Computed values

r2SCAN+rVV10 predicts that C₁₂H₁₆ClN₃O₂S (P1̄, #2) has a unit cell volume of 656.6 Å³ and a number of atoms in the cell of 70.